Simulation summary

r2SCAN+rVV10 shifted to the HSE06 gap predicts that BaAu2SnSeS3 (P1, No. 1) has a long-wavelength refractive index of 2.60, a high-frequency dielectric constant of 6.76, a n at 589 nm of 2.87, a long-wavelength refractive-index anisotropy of 0.213, a Δn at 589 nm of 0.265 and a direct optical absorption onset E_onset at 1 μm⁻¹ of 2.51 eV.